Simulation summary

Ni5Si (space group Amm2) by r²SCAN => Drude plasma frequency 4.18 eV, root-mean-square Fermi velocity 2.71 ×10⁵ m/s, λ × ρ0 9.04 ×10⁻¹⁶ Ω m², plasma frequency along the direction where it is lowest 3.47 eV, max. plasma freq. 4.51 eV, ρλ along the most favorable axis 7.04 ×10⁻¹⁶ Ω m²
Al9Rh2Y3 (space group Immm) by r²SCAN => Drude plasma frequency 2.90 eV, root-mean-square Fermi velocity 4.48 ×10⁵ m/s, λ × ρ0 29.6 ×10⁻¹⁶ Ω m², plasma frequency along the direction where it is lowest 2.54 eV, max. plasma freq. 3.32 eV, ρλ along the most favorable axis 25.5 ×10⁻¹⁶ Ω m²
AsMn2Te2 (space group R-3m) by r²SCAN+rVV10 => Drude plasma frequency 4.11 eV, root-mean-square Fermi velocity 6.19 ×10⁵ m/s, λ × ρ0 19.2 ×10⁻¹⁶ Ω m², plasma frequency along the direction where it is lowest 3.26 eV, max. plasma freq. 4.47 eV, ρλ along the most favorable axis 16.8 ×10⁻¹⁶ Ω m²
CuGd3In2Mg3 (space group P-62m) by r²SCAN => Drude plasma frequency 2.30 eV, root-mean-square Fermi velocity 3.27 ×10⁵ m/s, λ × ρ0 34.5 ×10⁻¹⁶ Ω m², plasma frequency along the direction where it is lowest 1.58 eV, max. plasma freq. 3.31 eV, ρλ along the most favorable axis 18.8 ×10⁻¹⁶ Ω m²
Ag3F4 (space group P63/m) by r²SCAN => Drude plasma frequency 1.68 eV, root-mean-square Fermi velocity 2.41 ×10⁵ m/s, λ × ρ0 43.1 ×10⁻¹⁶ Ω m², plasma frequency along the direction where it is lowest 0.40 eV, max. plasma freq. 2.85 eV, ρλ along the most favorable axis 15.0 ×10⁻¹⁶ Ω m²
Ca2Ga10Pd (space group I4/mmm) by r²SCAN => Drude plasma frequency 5.03 eV, root-mean-square Fermi velocity 8.57 ×10⁵ m/s, λ × ρ0 17.6 ×10⁻¹⁶ Ω m², plasma frequency along the direction where it is lowest 3.26 eV, max. plasma freq. 5.71 eV, ρλ along the most favorable axis 13.8 ×10⁻¹⁶ Ω m²
AsSc4Te3 (space group I4/mmm) by r²SCAN => Drude plasma frequency 3.91 eV, root-mean-square Fermi velocity 5.46 ×10⁵ m/s, λ × ρ0 18.1 ×10⁻¹⁶ Ω m², plasma frequency along the direction where it is lowest 1.97 eV, max. plasma freq. 4.58 eV, ρλ along the most favorable axis 13.4 ×10⁻¹⁶ Ω m²
Y3GaAl2 (space group P-3m1) by r²SCAN => Drude plasma frequency 3.83 eV, root-mean-square Fermi velocity 6.25 ×10⁵ m/s, λ × ρ0 23.0 ×10⁻¹⁶ Ω m², plasma frequency along the direction where it is lowest 3.67 eV, max. plasma freq. 3.91 eV, ρλ along the most favorable axis 22.7 ×10⁻¹⁶ Ω m²
AsC2Mn4Zn (space group P-6m2) by r²SCAN => Drude plasma frequency 1.92 eV, root-mean-square Fermi velocity 2.41 ×10⁵ m/s, λ × ρ0 34.3 ×10⁻¹⁶ Ω m², plasma frequency along the direction where it is lowest 0.71 eV, max. plasma freq. 2.30 eV, ρλ along the most favorable axis 24.3 ×10⁻¹⁶ Ω m²
MnNi4Ga (space group C2/m) by r²SCAN => Drude plasma frequency 3.27 eV, root-mean-square Fermi velocity 2.67 ×10⁵ m/s, λ × ρ0 13.1 ×10⁻¹⁶ Ω m², plasma frequency along the direction where it is lowest 2.31 eV, max. plasma freq. 3.76 eV, ρλ along the most favorable axis 10.0 ×10⁻¹⁶ Ω m²
Sr2Au3Zn4In (space group P-4m2) by r²SCAN => Drude plasma frequency 5.16 eV, root-mean-square Fermi velocity 6.77 ×10⁵ m/s, λ × ρ0 13.8 ×10⁻¹⁶ Ω m², plasma frequency along the direction where it is lowest 3.27 eV, max. plasma freq. 5.88 eV, ρλ along the most favorable axis 10.6 ×10⁻¹⁶ Ω m²
FeRh4SiZn2 (space group P4/mmm) by r²SCAN => Drude plasma frequency 4.22 eV, root-mean-square Fermi velocity 7.49 ×10⁵ m/s, λ × ρ0 22.1 ×10⁻¹⁶ Ω m², plasma frequency along the direction where it is lowest 3.99 eV, max. plasma freq. 4.34 eV, ρλ along the most favorable axis 20.4 ×10⁻¹⁶ Ω m²
Mo5V2W2 (space group P-1) by r²SCAN => Drude plasma frequency 6.64 eV, root-mean-square Fermi velocity 7.38 ×10⁵ m/s, λ × ρ0 8.71 ×10⁻¹⁶ Ω m², plasma frequency along the direction where it is lowest 6.31 eV, max. plasma freq. 7.04 eV, ρλ along the most favorable axis 7.72 ×10⁻¹⁶ Ω m²
Y2AuSi2 (space group C2/m) by r²SCAN => Drude plasma frequency 2.73 eV, root-mean-square Fermi velocity 3.22 ×10⁵ m/s, λ × ρ0 25.9 ×10⁻¹⁶ Ω m², plasma frequency along the direction where it is lowest 2.50 eV, max. plasma freq. 3.04 eV, ρλ along the most favorable axis 21.3 ×10⁻¹⁶ Ω m²
Ca2Rh3Si (space group P63/mmc) by r²SCAN => Drude plasma frequency 3.91 eV, root-mean-square Fermi velocity 3.81 ×10⁵ m/s, λ × ρ0 13.4 ×10⁻¹⁶ Ω m², plasma frequency along the direction where it is lowest 3.08 eV, max. plasma freq. 5.17 eV, ρλ along the most favorable axis 8.18 ×10⁻¹⁶ Ω m²
Cd3Cs2F12Sc (space group R-3m) by r²SCAN => Drude plasma frequency 0.51 eV, root-mean-square Fermi velocity 1.35 ×10⁵ m/s, λ × ρ0 272 ×10⁻¹⁶ Ω m², plasma frequency along the direction where it is lowest 0.06 eV, max. plasma freq. 0.62 eV, ρλ along the most favorable axis 182 ×10⁻¹⁶ Ω m²
Y3Ga2 (space group P4/mbm) by r²SCAN => Drude plasma frequency 2.20 eV, root-mean-square Fermi velocity 2.49 ×10⁵ m/s, λ × ρ0 27.5 ×10⁻¹⁶ Ω m², plasma frequency along the direction where it is lowest 1.90 eV, max. plasma freq. 2.70 eV, ρλ along the most favorable axis 19.2 ×10⁻¹⁶ Ω m²
AlCrO6Ti (space group P42nm) by r²SCAN+U => Drude plasma frequency 0.30 eV, root-mean-square Fermi velocity 0.93 ×10⁵ m/s, λ × ρ0 559 ×10⁻¹⁶ Ω m², plasma frequency along the direction where it is lowest 0.27 eV, max. plasma freq. 0.32 eV, ρλ along the most favorable axis 505 ×10⁻¹⁶ Ω m²
AmN3P (space group C2221) by r²SCAN => Drude plasma frequency 0.33 eV, root-mean-square Fermi velocity 0.88 ×10⁵ m/s, λ × ρ0 445 ×10⁻¹⁶ Ω m², plasma frequency along the direction where it is lowest 0.19 eV, max. plasma freq. 0.38 eV, ρλ along the most favorable axis 327 ×10⁻¹⁶ Ω m²
BaMg12 (space group I4/mmm) by r²SCAN => Drude plasma frequency 4.00 eV, root-mean-square Fermi velocity 6.36 ×10⁵ m/s, λ × ρ0 21.3 ×10⁻¹⁶ Ω m², plasma frequency along the direction where it is lowest 3.44 eV, max. plasma freq. 4.95 eV, ρλ along the most favorable axis 15.0 ×10⁻¹⁶ Ω m²
As2CuLa (space group P4/nmm) by r²SCAN => Drude plasma frequency 5.09 eV, root-mean-square Fermi velocity 10.2 ×10⁵ m/s, λ × ρ0 21.5 ×10⁻¹⁶ Ω m², plasma frequency along the direction where it is lowest 0.85 eV, max. plasma freq. 6.21 eV, ρλ along the most favorable axis 14.5 ×10⁻¹⁶ Ω m²
CaNi4As2 (space group R-3m) by r²SCAN => Drude plasma frequency 3.89 eV, root-mean-square Fermi velocity 3.66 ×10⁵ m/s, λ × ρ0 13.1 ×10⁻¹⁶ Ω m², plasma frequency along the direction where it is lowest 1.25 eV, max. plasma freq. 4.68 eV, ρλ along the most favorable axis 9.31 ×10⁻¹⁶ Ω m²
Ba2CuAu6Ga (space group R-3m) by r²SCAN => Drude plasma frequency 4.17 eV, root-mean-square Fermi velocity 6.64 ×10⁵ m/s, λ × ρ0 19.7 ×10⁻¹⁶ Ω m², plasma frequency along the direction where it is lowest 3.26 eV, max. plasma freq. 4.56 eV, ρλ along the most favorable axis 16.8 ×10⁻¹⁶ Ω m²
CuGaNb2 (space group P4/mmm) by r²SCAN => Drude plasma frequency 5.47 eV, root-mean-square Fermi velocity 6.28 ×10⁵ m/s, λ × ρ0 10.9 ×10⁻¹⁶ Ω m², plasma frequency along the direction where it is lowest 3.58 eV, max. plasma freq. 6.20 eV, ρλ along the most favorable axis 8.88 ×10⁻¹⁶ Ω m²
CuGa4IrSr2 (space group Amm2) by r²SCAN => Drude plasma frequency 3.84 eV, root-mean-square Fermi velocity 5.02 ×10⁵ m/s, λ × ρ0 18.1 ×10⁻¹⁶ Ω m², plasma frequency along the direction where it is lowest 3.25 eV, max. plasma freq. 4.75 eV, ρλ along the most favorable axis 12.7 ×10⁻¹⁶ Ω m²
In3Sc3Zn2 (space group P-62m) by r²SCAN => Drude plasma frequency 3.54 eV, root-mean-square Fermi velocity 4.13 ×10⁵ m/s, λ × ρ0 17.7 ×10⁻¹⁶ Ω m², plasma frequency along the direction where it is lowest 3.19 eV, max. plasma freq. 4.15 eV, ρλ along the most favorable axis 13.9 ×10⁻¹⁶ Ω m²
CuLa3Sn3 (space group C2/m) by r²SCAN => Drude plasma frequency 1.52 eV, root-mean-square Fermi velocity 2.43 ×10⁵ m/s, λ × ρ0 56.6 ×10⁻¹⁶ Ω m², plasma frequency along the direction where it is lowest 1.26 eV, max. plasma freq. 1.83 eV, ρλ along the most favorable axis 40.0 ×10⁻¹⁶ Ω m²
AgSeTe2Y4 (space group P2/m) by r²SCAN+rVV10 => Drude plasma frequency 2.74 eV, root-mean-square Fermi velocity 3.75 ×10⁵ m/s, λ × ρ0 26.4 ×10⁻¹⁶ Ω m², plasma frequency along the direction where it is lowest 2.35 eV, max. plasma freq. 3.00 eV, ρλ along the most favorable axis 22.0 ×10⁻¹⁶ Ω m²
Ca4GaN2Sn (space group Amm2) by r²SCAN => Drude plasma frequency 3.33 eV, root-mean-square Fermi velocity 6.40 ×10⁵ m/s, λ × ρ0 32.1 ×10⁻¹⁶ Ω m², plasma frequency along the direction where it is lowest 0.34 eV, max. plasma freq. 5.25 eV, ρλ along the most favorable axis 14.1 ×10⁻¹⁶ Ω m²
Al4FeRu3 (space group I4/mmm) by r²SCAN => Drude plasma frequency 4.77 eV, root-mean-square Fermi velocity 6.39 ×10⁵ m/s, λ × ρ0 14.2 ×10⁻¹⁶ Ω m², plasma frequency along the direction where it is lowest 4.73 eV, max. plasma freq. 4.86 eV, ρλ along the most favorable axis 13.8 ×10⁻¹⁶ Ω m²
GeSn2Y4 (space group C2/m) by r²SCAN => Drude plasma frequency 2.14 eV, root-mean-square Fermi velocity 3.17 ×10⁵ m/s, λ × ρ0 40.1 ×10⁻¹⁶ Ω m², plasma frequency along the direction where it is lowest 1.73 eV, max. plasma freq. 2.64 eV, ρλ along the most favorable axis 30.1 ×10⁻¹⁶ Ω m²
Ba2Ga2Sr (space group P-3m1) by r²SCAN => Drude plasma frequency 0.92 eV, root-mean-square Fermi velocity 2.75 ×10⁵ m/s, λ × ρ0 188 ×10⁻¹⁶ Ω m², plasma frequency along the direction where it is lowest 0.81 eV, max. plasma freq. 0.98 eV, ρλ along the most favorable axis 167 ×10⁻¹⁶ Ω m²